[r²SCAN] RbLuTe₂ in P6₃/mmc, no. 194: volume of the unit cell (Z = 2) = 291.0 Å³
[r²SCAN] Ru₃OsSi₄ in Im3̄m, no. 229: unit-cell volume (Z = 2) = 199.0 Å³